DFT results

compound & symmetry & method & result \\
\hline
NaIF$_6$ & R$\bar{3}$ & r2SCAN shifted to the HSE06 gap & n$_∞$ 1.62; electronic contribution to the dielectric constant 2.62; index of refraction at 589 nm 1.66; double refraction at long wavelengths 0.003; double refraction for 589 nm light 0.001; Abbe number (ν$_d$) 24 \\
Pa$_2$IBr$_8$ & C2/m & r2SCAN+rVV10 shifted to the HSE06 gap & n$_∞$ 2.26; electronic contribution to the dielectric constant 5.10; index of refraction at 589 nm 2.01; double refraction at long wavelengths 0.728; double refraction for 589 nm light 0.357; absorption threshold for vertical transitions at α = 1 μm⁻¹ 0.82 eV \\